Ag2Au2Zn7 (C2/m); r2SCAN meta-GGA; energy above the convex hull 32 meV atom⁻¹; crystal binding energy relative to isolated atoms 2.19 eV/atom; electronic DOS g(E_F) 0.23 per eV per atom; unenhanced Sommerfeld coefficient γ 5.9 mJ/(mol K²); theoretical density 10.63 g/cm3; E_form (SOC) -0.117 eV/atom
La5RuIn2 (Pbam); r2SCAN meta-GGA; energy above the convex hull 22 meV atom⁻¹; crystal binding energy relative to isolated atoms 4.33 eV/atom; electronic DOS g(E_F) 0.91 per eV per atom; unenhanced Sommerfeld coefficient γ 17.20 mJ/(mol K²); theoretical density 6.64 g/cm3